DFT results

L12 VCo3 by DFT (r2SCAN) → volume of the unit cell 43.32 Å³, number of atoms in the cell 4
dihafnium sulfide (P63/mmc, No. 194) by optB86b-vdW → volume of the conventional unit cell (6 atoms) 115.0 Å³
W2RuPt (I4/mmm) by DFT (r2SCAN) → cell volume V (8 atoms) 119.5 Å³
BiSAt (P21/m, No. 11) by hybrid DFT (HSE06) → unit-cell volume 239.9 Å³, number of atoms in the cell 6
wolframite-type FeMoO4 (P2/c) by PET-OMat-S (machine-learned potential) → volume of the unit cell (Z = 2) 138.7 Å³, volume per atom 11.56 Å³
MgPd5P (P4/mmm, No. 123) by DFT (r2SCAN) → unit cell volume (Z = 1) 105.5 Å³
Mg2MnPCl3 (P3m1, No. 156) by DFT (r2SCAN) → volume of the unit cell (14 atoms) 303.7 Å³
RbLuMnSe3 (Cmcm, No. 63) by r2SCAN+rVV10 → cell volume V (Z = 4) 663.4 Å³
LiCaP (P-62m, No. 189) by DFT (PBEsol) → unit-cell volume 169.4 Å³, number of formula units Z 3, volume per atom 18.82 Å³
HfVTa4Nb4 (P-1, No. 2) by optPBE-vdW → conventional cell volume (Z = 1) 182.0 Å³, volume per atom 18.20 Å³
YAg2Al2 (I4/mmm, No. 139) by PET-MAD-S 1.6 (machine-learned potential) → conventional cell volume 198.9 Å³, number of formula units Z 2
pentaniobium trisilicide (I4/mcm, No. 140) by hybrid DFT (HSE06) → unit cell volume (32 atoms) 509.0 Å³
HfV2Ga4 (I4/mmm) by DFT (r2SCAN) → cell volume (Z = 2) 211.2 Å³
CsRh4Al2Si2 (P4/mmm) by DFT (r2SCAN) → volume of the conventional unit cell (Z = 1) 173.6 Å³
Cr3Si-type Mo3Sn by DFT (r2SCAN) → cell volume 132.1 Å³, number of formula units Z 2, volume per atom 16.51 Å³
TiSnSe4 (P2/m, No. 10) by PBE+D3(BJ) → conventional cell volume (6 atoms) 139.8 Å³
ZnHgTe2 (P3m1) by Stillinger-Weber (force field) → cell volume V 247.1 Å³, number of formula units Z 2, volume per atom 30.89 Å³
LaYTl2TeS3 (Pm, No. 6) by PET-MAD-S 1.6 (machine-learned potential) → volume of the conventional unit cell (8 atoms) 243.8 Å³
Zr3Ru2NiGa3 (P-62m, No. 189) by PET-OMat-S (machine-learned potential) → cell volume (Z = 1) 150.5 Å³
Sr3O2(SO4) (P-1, No. 2) by DFT (r2SCAN) → cell volume 593.2 Å³, number of atoms in the cell 40
Li2SiWO6 (R3) by DFT (r2SCAN) → unit-cell volume (hexagonal axes, Z = 3) 290.2 Å³, volume per atom 9.672 Å³
Zr2Rh3Al (P63/mmc, No. 194) by DFT (r2SCAN) → volume of the conventional unit cell 195.5 Å³, number of atoms in the cell 12, volume per atom 16.29 Å³
KRu2(P2O7)2 (P-1, No. 2) by DFT (r2SCAN) → cell volume 261.9 Å³, number of atoms in the cell 21
V4Co3Ni5Sn4 (P-43m, No. 215) by DFT (PBE) → cell volume V (Z = 1) 218.3 Å³